Calculated properties

| compound | space group | system | functional | remark | result |
|---|---|---|---|---|---|
| monoclinic ordered AgAl0.25Ga0.75Se2 | C2 | - | HSE06 | - | mean bond length between the Se site and its 4 nearest neighbours 2.542 angstrom |
| tetragonal ZrPd5Ga | P4/mmm | ε_[001] = -1%, uniaxial | HSE06 | - | theoretical VBM–CBM gap 0.00 eV |
| tetragonal Cs2(N3)Br | P4/mbm | electrons as charge carriers | r²SCAN + spin-orbit coupling | - | maximum PF/τ at 300 K 5.1 ×10¹⁰ W/(m K² s); maximum PF/τ at 600 K 17 ×10¹⁰ W/(m K² s); maximum PF/τ at 900 K 31 ×10¹⁰ W/(m K² s) |
| La2Zr2O7 | Fd-3m | Zr on La's site | r²SCAN with HSE06 band edges | further charges may be stable | (+/-) thermodynamic transition level above the valence band edge 4.41 eV; (+/-) thermodynamic transition level below the conduction band edge 1.19 eV; (-/3-) thermodynamic transition level above the valence band edge 4.63 eV; (-/3-) thermodynamic transition level below the conduction band edge 0.97 eV |
| CaLaMnTaO6 | Pc | - | r²SCAN+U | - | modulus of rigidity (G) 66.3 GPa; elastic modulus (E) 174 GPa |
| tetragonal La2Ir4ZnSn3 | P-4m2 | - | r²SCAN | - | mean La Bader volume 21.8 Å³; mean Ir Bader volume 24.7 Å³; mean Zn Bader volume 14.1 Å³; mean Sn Bader volume 18.6 Å³ |
| Ga2SiS | I-42d | - | HSE06 | - | volume 21.7 Å^3/atom |
| triclinic BaP15 | P-1 | - | r²SCAN+rVV10 | - | basal spacing of the crystal 11.38 angstrom; shortest distance between atoms in adjacent layers 3.12 angstrom |